Computed values

* TmTl3 (Pm-3m, #221): DFT (r2SCAN) √⟨u²⟩ per Cartesian component for Tm at 0 K 0.041 Å, √⟨u²⟩ per Cartesian component for Tl at 0 K 0.039 Å
* Sc2CoSi2 (C2/m, #12): DFT (r2SCAN) (remark: the magnetic order is undecided) maximum local moment m_max 0.67 μB, net magnetization 0.02 T, magnitude of the spin polarisation of the Fermi-level density of states 30 %, E(lowest non-FM order) − E(FM) 0.0 meV per magnetic atom
* Re(0001) on YTaO4(−111) (M′-fergusonite structure): r2SCAN+rVV10 with HSE06 band edges n-type Schottky barrier height 1.70 eV
* Zr3Zn3Ga2 (Cmcm): DFT (r2SCAN) 4p orbital population per Ga atom (occupied states) 3.0, E_F-referenced center of mass of the occupied Ga 4p partial DOS -2.61 eV
* AgCd2AlS4 (I-42m, #121), Cd(Ag): hybrid DFT (HSE06) (1+/0) donor level above the valence band 2.43 eV, (1+/0) donor level below the conduction band 0.04 eV
* CrSeS (P6_3mc, #186), at a temperature of 300 K: r2SCAN+rVV10 κ_L along a in a single 100 nm grain 21 W/m-K, intragrain lattice thermal conductivity along b for a grain size of 100 nm 21 W/m-K, intragrain lattice thermal conductivity along c for a grain size of 100 nm 0.98 W/m-K
* ZnScF5 (C2/c, #15), mobile holes (h⁺): HSE06+SOC absolute Seebeck coefficient S(T = 900 K) at doping level N = 1e+18 cm⁻³ 791 μV/K, absolute Seebeck coefficient S(T = 900 K) at doping level N = 1e+19 cm⁻³ 593 μV/K, absolute Seebeck coefficient S(T = 900 K) at doping level N = 1e+20 cm⁻³ 395 μV/K, absolute Seebeck coefficient S(T = 900 K) at doping level N = 1e+21 cm⁻³ 199 μV/K
* Sc2NiPt (Amm2): DFT (r2SCAN) scandium 3d density of states at the Fermi energy per eV per scandium atom 0.83, nickel 3d density of states at the Fermi energy per eV per nickel atom 0.33, platinum 5d density of states at the Fermi energy per eV per platinum atom 0.14
* zinc metavanadate (Pbcn, #60), Al(Zn), under the most favorable growth conditions for the defect: r2SCAN with HSE06 band edges (remark: further charges may be stable) formation energy at the VBM for charge state +1 -2.18 eV
* Ag2InAlO4 (P-3m1, #164), In(Ag): r2SCAN with HSE06 band edges (remark: further charges may be stable) zero-phonon line for electron capture in charge state +2 1.10 eV, Franck-Condon shift d_FC for capture of an electron by a center of charge +2 0.36 eV, avg. phonon energy (e⁻ capture at q = +2) 59 meV, Huang–Rhys factor S (lower bound, electron capture, q = +2) 6.2, classical electron capture barrier ΔE_b (initial charge +2) 0.37 eV, luminescence peak if a centre of charge +2 captures an electron radiatively 0.74 eV
* C28H18Cl6 (P-1): r2SCAN+rVV10 elastic shear modulus 4.2 GPa, E 11.4 GPa, Poisson coefficient 0.34, density 1.59 g/cc, bulk modulus −V(∂P/∂V) 11.4 GPa, universal anisotropy index (5G_V/G_R + K_V/K_R − 6) 6.7
* NbPd3 on 3C-SiC(001): DFT (r2SCAN) γ_int 1.32 J/m²